First-principles data

formula; space group; case; method; remark; result
Ba6Pt2Se; R3; -; r2SCAN; -; formation energy -0.94 eV/atom
YBiO2S; P3m1; -; r2SCAN; signs depend on the cell's orientation; "lattice contribution to the linear electro-optic coefficient r13 -6.61 pm/V; lattice contribution to the linear electro-optic coefficient r51 -4.59 pm/V; lattice contribution to the linear electro-optic coefficient r22 -0.77 pm/V; lattice contribution to the linear electro-optic coefficient r33 -2.36 pm/V"
Cu2SnSeS2; Cmc2_1; -; r2SCAN + SOC; The undoped crystal's own electrons and holes change the coefficient by 10 μV/K or more up to 10¹⁹ per cm³ at 300 K, up to 10²⁰ at 600 K and up to 10²⁰ at 900 K, and the second set's often at heavier doping and lower temperature too. Those values, of which some even have their sign reversed, hang on the gap, and on giving electrons and holes the same relaxation time. r2SCAN usually makes a gap too narrow. HSE06 gives these bands a gap of 0.60 eV; "intrinsic c-axis thermopower at 300 K -63 μV/K; intrinsic c-axis thermopower at 600 K -43 μV/K; intrinsic c-axis thermopower at 900 K -17 μV/K"
BaCaSn3; Cmce; (110) surface, Sn termination above Sn; r2SCAN; -; average surface stress (fxx + fyy)/2 (positive in tension) 0.1 N/m
Bi2GeTe4; R-3m; -; r2SCAN+rVV10 and r2SCAN; -; "band center of the strongest IR absorption 31 cm-1; integrated molar absorption coefficient of the strongest IR band 4927 km/mol; sum of infrared (IR) band intensities 5583 km/mol; maximum polar-mode LO frequency ωLO 155 cm-1"
potassium manganese chloride; P4/mbm; -; HSE06; -; calculated energy gap 5.48 eV
La3AlVSe7; P6_3; -; r2SCAN+rVV10 and HSE06; -; "band center of the strongest IR absorption 169 cm-1; integrated molar absorption coefficient of the strongest IR band 589 km/mol; sum of infrared (IR) band intensities 3394 km/mol; maximum polar-mode LO frequency ωLO 396 cm-1"
Rb5ErHfMo6O24; R-3c; -; r2SCAN; -; "me* (∥ ab) 3.4 m_0; me* along c 6.8 m_0"